Computed values

| crystal | symmetry | method | result |
|---|---|---|---|
| V3CoAl2B | Fd-3m | GGA-PBE | cell volume V (Z = 16) 1378 Å³ |
| Sc$_{2}$NiGa$_{2}$ | Amm2 | r²SCAN | cell volume V 170.5 Å³; number of atoms in the cell 10 |